DFT results

MgZn$_{2}$Cd$_{3}$O$_{6}$ (space group P3m1)
functional: MACE-MPA-0 (machine-learned potential)
unit cell volume: 174.8 Å³
number of formula units Z: 1